crystal; symmetry; case; method; remark; calculated band gap [eV]
W2CrSe4Te2; P3m1; -0.75% biaxial strain in the (0001) plane; DFT (LDA); -; 0.69
Al2NiPt; #123; P4/mmm ordering, 33% unlike pairs; PBEsol+DMFT; -; 0.00
Cl6RbTiZn; #5; -; hybrid DFT (HSE06); -; 2.84
Rb3SmTm2S6; C2/m; -; hybrid DFT (HSE06); 4f levels left out; 3.20
CaH2S2; #164; -; hybrid DFT (HSE06); -; 4.54
C14H16O4S; P-1; -; hybrid DFT (HSE06); -; 4.31
Ba2CrPuO6; Fm-3m; -; hybrid DFT (HSE06); -; 2.44
LiAc2BiO6; P21/c; -; hybrid DFT (HSE06); -; 3.63
LiBiCdF6; P-31c; -; hybrid DFT (HSE06); -; 5.60
Mg2Zn3SeS4; I-4m2; -; hybrid DFT (HSE06); -; 3.53
Nb2NiSi2; Immm; -; DFT (r2SCAN); -; 0.00
Cd2Er; #191; -; DFT (r2SCAN); 4f levels left out; 0.00